Computed values

La$_4$Si$_2$O$_7$S$_3$ (I4$_1$/amd, no. 141), neutral La vacancy (VLa), Wyckoff position 16h (0, 0.01, 0.34), in the La-rich limit by r²SCAN -> unrelaxed formation energy 12.03 eV, change of net moment 1 μB
ordered Mg$_{0.125}$Zn$_{0.875}$O (Cm, no. 8), neutral Mg vacancy (VMg), Mg-rich chemical potentials by r²SCAN -> unrelaxed formation energy 9.25 eV, change of net moment 1.9 μB
Co$_2$PdTa$_4$Se$_{12}$ (C2/m, no. 12), neutral Se vacancy (VSe), Wyckoff 4i, x = 0.18, y = 0, z = 0.76, selenium-rich growth by r²SCAN+rVV10 -> unrelaxed formation energy 2.61 eV, change of net moment 0.0 μB
Ir4Si5 (P21/m), neutral Si vacancy, site 2e at 0.49 0.25 0.92, Si-rich by r²SCAN -> unrelaxed formation energy 3.15 eV, change of net moment 0.0 μB
Ba$_2$CrN$_3$ (P-1, no. 2), neutral Cr vacancy (VCr), Cr-rich chemical potentials by r²SCAN -> unrelaxed formation energy 9.77 eV, change of net moment 2 μB
Ca4Ru6O19 (I23), neutral Ru vacancy, Ru-rich by r²SCAN -> unrelaxed formation energy 9.98 eV, change of net moment 2 μB
STO (Imma, no. 74), neutral Sr vacancy (VSr), Sr-rich chemical potentials by r²SCAN -> unrelaxed formation energy 10.45 eV, change of net moment 0.0 μB
L21 Co$_2$VGa, neutral Ga vacancy ($\mathrm{Vac_{Ga}}$), Ga-rich chemical potentials by r²SCAN -> unrelaxed formation energy 3.84 eV
CaMn$_2$Ge$_2$ (I4/mmm, no. 139), neutral Ge vacancy (VGe), Ge-rich chemical potentials by r²SCAN -> unrelaxed formation energy 2.23 eV, change of net moment 0.0 μB
CaInIrO$_6$ (P-31c, no. 163), neutral Ca vacancy (VCa), Ca-rich chemical potentials by r²SCAN -> unrelaxed formation energy 10.54 eV, change of net moment -2 μB
Na4CP2O7·2H2O (P-4), neutral P vacancy, P-rich by r²SCAN+rVV10 -> unrelaxed formation energy 14.24 eV, change of net moment 1 μB
Ag2MgSiTe4 (I-42m), neutral V_Te center, Te-rich limit by r²SCAN+rVV10 -> unrelaxed formation energy 3.17 eV, change of net moment 0.0 μB